Simulation summary

Ti3VO8 (space group Immm), +1.5% biaxial strain in the (100) plane / MS-PBEl / computed band gap: 0.40 eV